First-principles data

amorphous Fe56B35Ga9
functional: r2SCAN
remark: a learned potential made the glass
vibrational entropy (300 K): 2.69 k_B per atom
zero-point energy: 58.4 meV atom⁻¹

melt-quenched amorphous La0.62Hf0.38O1.69
functional: r²SCAN+rVV10
remark: a learned potential made the glass
vibrational entropy (300 K): 2.93 k_B per atom
zero-point energy: 55.3 meV atom⁻¹

melt-quenched amorphous La0.31Te0.69O1.845
functional: r²SCAN+rVV10
remark: a learned potential made the glass
vibrational entropy (300 K): 3.07 k_B per atom
zero-point energy: 58.3 meV atom⁻¹

amorphous Al53Hf47 oxide
functional: r²SCAN+rVV10
remark: a learned potential made the glass
vibrational entropy (300 K): 2.01 k_B per atom
zero-point energy: 79.3 meV atom⁻¹

melt-quenched amorphous S50Sb7Te43
functional: r²SCAN+rVV10
remark: a learned potential made the glass
vibrational entropy (300 K): 5.00 k_B per atom
zero-point energy: 28.3 meV atom⁻¹

melt-quenched amorphous Si0.56Al0.17Ge0.16Zr0.11O1.915
functional: r²SCAN+rVV10
remark: a learned potential made the glass
vibrational entropy (300 K): 1.86 k_B per atom
zero-point energy: 94.1 meV atom⁻¹

a-B24Ca54Si15Zr7
functional: r2SCAN
remark: a learned potential made the glass
vibrational entropy (300 K): 3.64 k_B per atom
zero-point energy: 45.2 meV atom⁻¹

a-B12Co72Ta16
functional: r2SCAN
remark: a learned potential made the glass
vibrational entropy (300 K): 3.45 k_B per atom
zero-point energy: 41.9 meV atom⁻¹

melt-quenched amorphous La0.52Al0.48OxNy (N/(N+O) = 0.29)
functional: r²SCAN+rVV10
remark: a learned potential made the glass
vibrational entropy (300 K): 2.48 k_B per atom
zero-point energy: 68.6 meV atom⁻¹

a-Ni0.75B0.25
functional: r2SCAN
remark: a learned potential made the glass
vibrational entropy (300 K): 2.93 k_B per atom
zero-point energy: 51.3 meV atom⁻¹

a-(ZnO)₀.₄₀₄(GeO₂)₀.₃₁₉(WO₃)₀.₂₁₃(Ga₂O₃)₀.₀₆₄
functional: r²SCAN+rVV10
remark: a learned potential made the glass
vibrational entropy (300 K): 2.55 k_B per atom
zero-point energy: 71.3 meV atom⁻¹

melt-quenched amorphous As25Ge24Te51
functional: r²SCAN+rVV10
remark: a learned potential made the glass
vibrational entropy (300 K): 5.36 k_B per atom
zero-point energy: 22.6 meV atom⁻¹

melt-quenched amorphous Zn0.66Si0.26W0.08O1.42
functional: r²SCAN+rVV10
remark: a learned potential made the glass
vibrational entropy (300 K): 2.49 k_B per atom
zero-point energy: 74.7 meV atom⁻¹

amorphous Fe39Co34B27
functional: r2SCAN
remark: a learned potential made the glass
vibrational entropy (300 K): 2.80 k_B per atom
zero-point energy: 53.5 meV atom⁻¹

amorphous Hf53Al25Zr22 oxide
functional: r²SCAN+rVV10
remark: a learned potential made the glass
vibrational entropy (300 K): 2.21 k_B per atom
zero-point energy: 72.7 meV atom⁻¹

amorphous Sb19Si18Te63
functional: r²SCAN+rVV10
remark: a learned potential made the glass
vibrational entropy (300 K): 5.46 k_B per atom
zero-point energy: 24.4 meV atom⁻¹

melt-quenched amorphous Si0.55Mg0.45O1.55
functional: r²SCAN+rVV10
remark: a learned potential made the glass
vibrational entropy (300 K): 1.78 k_B per atom
zero-point energy: 92.9 meV atom⁻¹

melt-quenched amorphous Ge9Sb17Se74
functional: r²SCAN+rVV10
remark: a learned potential made the glass
vibrational entropy (300 K): 5.23 k_B per atom
zero-point energy: 24.5 meV atom⁻¹

melt-quenched amorphous B55C45 (1.719 g/cm3)
functional: r²SCAN+rVV10
remark: a learned potential made the glass
vibrational entropy (300 K): 0.951 k_B per atom
zero-point energy: 131 meV atom⁻¹

a-Cu31P18Ta19Zr32
functional: r2SCAN
remark: a learned potential made the glass
vibrational entropy (300 K): 4.08 k_B per atom
zero-point energy: 32.3 meV atom⁻¹

melt-quenched amorphous Ta0.5Ti0.4Bi0.1O2.2
functional: r²SCAN+rVV10
remark: a learned potential made the glass
vibrational entropy (300 K): 2.38 k_B per atom
zero-point energy: 71.2 meV atom⁻¹

a-Pd0.4Cu0.3P0.2Ni0.1
functional: r2SCAN
remark: a learned potential made the glass
vibrational entropy (300 K): 4.22 k_B per atom
zero-point energy: 31.6 meV atom⁻¹

melt-quenched amorphous Zn0.38Ga0.37In0.25O1.31
functional: r²SCAN+rVV10
remark: a learned potential made the glass
vibrational entropy (300 K): 2.63 k_B per atom
zero-point energy: 63.2 meV atom⁻¹

melt-quenched amorphous B0.67Si0.33OxNy (N/(N+O) = 0.5)
functional: r²SCAN+rVV10
remark: a learned potential made the glass
vibrational entropy (300 K): 1.27 k_B per atom
zero-point energy: 128 meV atom⁻¹

melt-quenched amorphous Sn0.45Al0.28In0.27O1.725
functional: r²SCAN+rVV10
remark: a learned potential made the glass
vibrational entropy (300 K): 2.24 k_B per atom
zero-point energy: 72.3 meV atom⁻¹

melt-quenched amorphous Hf0.52La0.37Al0.11O1.76
functional: r²SCAN+rVV10
remark: a learned potential made the glass
vibrational entropy (300 K): 2.66 k_B per atom
zero-point energy: 63.0 meV atom⁻¹

amorphous Sn69Ga31 oxide
functional: r²SCAN+rVV10
remark: a learned potential made the glass
vibrational entropy (300 K): 2.32 k_B per atom
zero-point energy: 69.8 meV atom⁻¹

melt-quenched amorphous As21In17Se53Te9
functional: r²SCAN+rVV10
remark: a learned potential made the glass
vibrational entropy (300 K): 5.16 k_B per atom
zero-point energy: 23.8 meV atom⁻¹

melt-quenched amorphous Hf0.88Al0.12OxNy (N/(N+O) = 0.41)
functional: r²SCAN+rVV10
remark: a learned potential made the glass
vibrational entropy (300 K): 2.41 k_B per atom
zero-point energy: 70.0 meV atom⁻¹

amorphous Hf83Lu12Al5 oxynitride with 50% N
functional: r²SCAN+rVV10
remark: a learned potential made the glass
vibrational entropy (300 K): 2.54 k_B per atom
zero-point energy: 67.3 meV atom⁻¹

melt-quenched amorphous Si0.77Y0.23OxNy (N/(N+O) = 0.17)
functional: r²SCAN+rVV10
remark: a learned potential made the glass
vibrational entropy (300 K): 1.79 k_B per atom
zero-point energy: 96.5 meV atom⁻¹

amorphous Ge25Si6Te41Se28
functional: r²SCAN+rVV10
remark: a learned potential made the glass
vibrational entropy (300 K): 5.18 k_B per atom
zero-point energy: 25.5 meV atom⁻¹